At the DFT-PBEsol level, RbCuTiN2 (P-4m2, No. 115) shows a unit cell volume (Z = 1) of 81.64 Å³.
According to DFT-r2SCAN, Sc6NiRu (I4/mmm, No. 139) has a conventional cell volume (Z = 2) of 330.4 Å³.
According to DFT-PBEsol, In5AsSb4 (R-3m, No. 166) has a unit cell volume (hexagonal axes) of 795.1 Å³, a number of formula units Z of 3 and a volume per atom of 26.50 Å³.
At the PBE0+SOC level, Fr3HCl2 (P-3m1, No. 164) shows a volume of the unit cell of 255.6 Å³ and a number of formula units Z of 1.
According to DFT-PBEsol, Ti3Pt3Ga2B (Amm2, No. 38) has a unit cell volume (Z = 2) of 254.8 Å³.
At the DFT-PBEsol level, La2GaCoO6 (R-3, No. 148) shows a volume of the unit cell (hexagonal axes) of 335.2 Å³ and a number of formula units Z of 3.
According to MS2, ZrSiO4 (F-43m) has a volume of the unit cell (Z = 4) of 562.0 Å³.
According to DFT-r2SCAN, Hf2GaAl3 (R-3m, No. 166) has a volume of the conventional unit cell (hexagonal axes) of 303.8 Å³ and a number of formula units Z of 3.
At the DFT-r2SCAN level, KZn4P3 (R-3m, No. 166) shows a cell volume (hexagonal axes) of 477.5 Å³, a number of formula units Z of 3 and a volume per atom of 19.90 Å³.
According to DFT (LDA), TiMo (Cmmm, No. 65) has a cell volume V (Z = 2) of 59.93 Å³.
At the RPBE level, half-Heusler HfCoSb shows a unit cell volume (Z = 4) of 228.6 Å³ and a volume per atom of 19.05 Å³.
At the r²SCAN+D4 level, SbONCl8 (C2) shows a conventional cell volume (22 atoms) of 584.1 Å³ and a volume per atom of 26.55 Å³.
According to WC, SrHfO3 (Imma, No. 74) has a unit cell volume of 270.1 Å³, a number of formula units Z of 4 and a volume per atom of 13.51 Å³.
At the SevenNet-l3i5 (machine-learned potential) level, In2AlGaP4 (Cm) shows a unit cell volume of 376.4 Å³ and a number of formula units Z of 2.
At the r²SCAN+rVV10 level, MoB2S4 (P3m1) shows a cell volume of 109.0 Å³ and a number of atoms in the cell of 7.
According to DFT-PBEsol, PbSnSe2 (Pmmn, No. 59) has a unit cell volume of 218.0 Å³ and a number of atoms in the cell of 8.
According to r²SCAN+rVV10, KGe30MoTe8Se24 (Cm, No. 8) has a volume of the conventional unit cell (Z = 2) of 3146 Å³.
According to DFT-PBEsol, ScFeSb (P63mc, No. 186) has a unit cell volume of 106.2 Å³ and a number of atoms in the cell of 6.
According to PET-MAD-S 1.6 (machine-learned potential), alpha-quartz SiO2 (P3221) has a unit cell volume of 113.8 Å³ and a number of atoms in the cell of 9.
According to PET-MAD-S 1.6 (machine-learned potential), RhCu (Cmmm, No. 65) has a volume of the unit cell of 51.83 Å³, a number of formula units Z of 2 and a volume per atom of 12.96 Å³.
At the DFT-r2SCAN level, Cs3SbF6 (P21, No. 4) shows a unit cell volume (Z = 2) of 452.0 Å³ and a volume per atom of 22.60 Å³.
According to DFT-PBEsol, Cs2Te (Fdd2) has a unit cell volume (24 atoms) of 1279 Å³.
According to DFT-r2SCAN, CoIn2 (Fddd, No. 70) has a unit cell volume (48 atoms) of 865.1 Å³ and a volume per atom of 18.02 Å³.
According to DFT-r2SCAN, Sr2Pd12P7 (P-3, No. 147) has a volume of the conventional unit cell (21 atoms) of 337.1 Å³.
At the DFT-PBEsol level, Mo7Co (Cmmm) shows a unit cell volume of 236.8 Å³, a number of formula units Z of 2 and a volume per atom of 14.80 Å³.
At the DFT-HSE06 level, K3LiO2 (Pn-3m, No. 224) shows a cell volume (12 atoms) of 233.0 Å³.
According to PET-OMat-S (machine-learned potential), YScN2 (R-3m) has a cell volume (hexagonal axes, Z = 3) of 157.5 Å³.
At the DFT-PBEsol level, IrCoZn6 (Pmm2, No. 25) shows a cell volume V (Z = 1) of 103.5 Å³ and a volume per atom of 12.94 Å³.
According to r²SCAN+rVV10, KNiAs (P4/nmm, No. 129) has a unit cell volume of 162.0 Å³ and a number of formula units Z of 2.
According to DFT-r2SCAN, Mg2SnGeO6 (C2/m, No. 12) has a volume of the unit cell of 199.8 Å³ and a number of formula units Z of 2.
At the optB88-vdW level, K4OBrI (I4mm) shows a volume of the conventional unit cell of 455.1 Å³, a number of formula units Z of 2 and a volume per atom of 32.51 Å³.
According to revTPSS, beta-Ga2Se3 (Cc) has a unit cell volume of 501.8 Å³ and a number of formula units Z of 4.